Computed values

V₂Ta₃Si₄ in P2₁/c, monoclinic | DFT (PBEsol) | volume of the conventional unit cell 257.2 Å³ | number of atoms in the cell 18 | volume per atom 14.29 Å³
C8H10N2 in P21/c | r²SCAN+D3(BJ) | conventional cell volume 343.7 Å³ | number of formula units Z 2